Crystal	Symmetry	Case	Theory	Atomic volume [Å^3/atom]
Y3Zr2N4	P-3m1	-	r2SCAN+D4	15
tetragonal Ba2F2ClBr	P4mm	-	PBEsol	24
Pt2InBi	P-6m2	-	r²SCAN	22
tetragonal CrCd4In7Sn4As16	I-4	-	r2SCAN+rVV10	28
tetragonal Pd5Ni	P4/mmm	-	r²SCAN	14
orthorhombic RhPd5Zn6	Cmmm	-	r²SCAN	14
Pb2AlNbO6	I4/m	-	Hartree-Fock	12
hexagonal BaPt3Ag2	P6/mmm	-	vdW-DF2	23
monoclinic Sc2Zr3TaN6	C2/m	-	r²SCAN	11
Si3O6Se	Cm	-	r2SCAN+rVV10	20
Ta3Mn2Ni	Cmmm	-	r²SCAN	14
Au4AgSn3	Pmm2	+2% uniaxial strain along [001]	HSE06	22
rhombohedral MgCd2ZnTe4	R3m	ordered R3m structure with 30% unlike-atom pairs	r²SCAN	33
hexagonal Cs3K3GaSb3	P6_3/mmc	-	HSE06+D3	38
trigonal Cs3BaCa2Cl9	P-3m1	-	r2SCAN+rVV10	34
orthorhombic ordered HfSe0.5S0.5	Imma	-	HSE06	19